Computed values

N12 predicts that IrFeNb4Ta2 [Pm, no. 6] (at the lattice parameters of Ta2V4FeIr) has a N(E) within ~0.2 eV of EF of 0.719 states/eV per atom. r2SCAN gives the 99Ru Mössbauer spectrum of Nb2Cr3Ru [P63/mmc] a Ru Mössbauer shift δ (w.r.t. Ru metal) of 0.28 mm/s, an electric quadrupole interaction parameter eQV_zz for ruthenium of -0.24 mm/s, a Vzz(Ru) of -3.09 ×10²¹ V/m² and an electric field gradient asymmetry η at the ruthenium nucleus of 0.80. r2SCAN with spin–orbit coupling gives InRh2Ta2Sb [I-42d, no. 122] (remark: The undoped crystal's own electrons and holes change the coefficient by 10 μV/K or more up to 10¹⁹ per cm³ at 900 K, and the second set's often at heavier doping and lower temperature too. Those values hang on the gap, and on giving electrons and holes the same relaxation time. HSE06 gives these bands a gap of 1.21 eV) an intrinsic σ/τ along the a axis at 600 K of 0.0017 ×10¹⁸ per Ω m s, an intrinsic σ/τ along the a axis at 900 K of 0.051 ×10¹⁸ per Ω m s, an intrinsic electrical conductivity in the c direction divided by the relaxation time at 600 K of 0.00076 ×10¹⁸ per Ω m s and an intrinsic electrical conductivity in the c direction divided by the relaxation time at 900 K of 0.026 ×10¹⁸ per Ω m s. AM05 predicts that a neutral V vacancy (next to 1 Ti and 13 V) in TiV7 [R-3m] (32-atom cell) has a N(E) within ~0.4 eV of EF of 1.541 states/eV per atom. r2SCAN+U predicts that CrFeKF6 [C2/c, no. 15] has a Curie temperature TC of 7.9 K, a magnetic transition temperature from mean-field theory (MFT) of 27 K, a Curie–Weiss temperature of 26 K and a bandwidth of spin-wave excitations of 8.2 meV. PBEsol predicts that Zn2CdMgTe4 [I-42m, no. 121] (remark: without LO-TO splitting) has a maximum zone-center phonon frequency (no LO-TO splitting) of 266 cm^-1. r2SCAN gives HfGaGe [Cmcm] a root-mean-square band velocity at EF of 7.19 10⁵ m/s, an unscreened plasma frequency along a of 5.60 eV, a b-axis plasma frequency of 4.12 eV and a ħω_p,c of 5.71 eV. r2SCAN predicts that Rh2La3Ge7 [Cmmm, no. 65] has a real part of the dielectric constant at a wavelength of 633 nm of 0.32 and an absorptive part ε2 of the complex permittivity for 633 nm light of 22. r2SCAN predicts that Y8NTe4S3 [R-3m, no. 166] has an average Bader volume of Y of 16.3 Å3, an average Bader volume of N of 19.4 Å3, an average Bader volume of Te of 38.5 Å3 and an average Bader volume of S of 27.5 Å3. r2SCAN with HSE06 band edges predicts that a Be(i) center in β-beryllium oxide (at the chemical potential limit most favorable to the defect) (remark: further charges may be stable) has a formation energy (charge -4, Fermi level at VBM) of 40.14 eV. r2SCAN+rVV10 gives C14H8O3 [C2/c] an electron occupation of the 2p subshell per carbon atom of 2.7, an occupied C 2p band centre relative to the VBM of -4.91 eV, an electron occupation of the 1s subshell per hydrogen atom of 0.7, an occupied H 1s band centre relative to the VBM of -5.41 eV, an electron occupation of the 2p subshell per oxygen atom of 4.4 and an occupied O 2p band centre relative to the VBM of -3.89 eV. r2SCAN+U+rVV10 gives CsAgMnBr4 [P21/m] an average volume per atom of 32.2 Å³ per atom. r2SCAN gives HfSr2O4 [P42/ncm, no. 138] a magnetic moment per atom of 0.00 μB/atom. r2SCAN gives Rb4HCl3 [Cmmm] (at 2 GPa) a static dielectric constant of 5.0. r2SCAN+rVV10 predicts that amorphous Ga28Sb27Te39Se6 (remark: a learned potential made the glass; this method failed its lab check; its conductivities tend to be low) has a thermal conductivity (Allen-Feldman, 100 K) of 0.140 W/m·K, a thermal conductivity (Allen-Feldman, 150 K) of 0.146 W/m·K, a thermal conductivity (Allen-Feldman, 200 K) of 0.148 W/m·K, a thermal conductivity (Allen-Feldman, 250 K) of 0.150 W/m·K, a thermal conductivity (Allen-Feldman, 400 K) of 0.151 W/m·K and a thermal conductivity (Allen-Feldman, 500 K) of 0.151 W/m·K. r2SCAN predicts that Sc6TeO12 [R-3] has a mass density of 4.53 g/cm^3, a decomposition energy ΔEd (compound minus competing phases) of -23 meV atom⁻¹ and a cohesive energy of 6.52 eV per atom.